Task: estimate the r2SCAN meta-GGA result for Ir₄Sc₅Zn (P4/mmm, #123).
Answer: L* (CIELAB colour) 78, CIE a* 3, b* 18 and chroma C* 18

Q: What does r2SCAN meta-GGA give for Rh₄RuSc₅ (P4/mmm, #123)?
A: The L* (CIELAB colour) is 72, the CIE a* is 8, the b* is 13 and the chroma C* is 15.

Q: What does r2SCAN meta-GGA give for Zn2In2Ga3 (C2/m)?
A: The L* (CIELAB colour) is 95, the CIE a* is 0.00, the b* is 0.00 and the chroma C* is 0.00.

Task: estimate the r2SCAN meta-GGA result for Mg₄Zn₃ (R3̄, #148).
Answer: L* (CIELAB colour) 92, CIE a* -1, b* -2 and chroma C* 2

Task: estimate the r2SCAN meta-GGA result for Li5Hg3 (Cmmm).
Answer: L* (CIELAB colour) 94, CIE a* 0.00, b* -1 and chroma C* 1

Q: What does r2SCAN meta-GGA give for Ti3Nb (I4/mmm)?
A: The L* (CIELAB colour) is 79, the CIE a* is 1, the b* is 3 and the chroma C* is 3.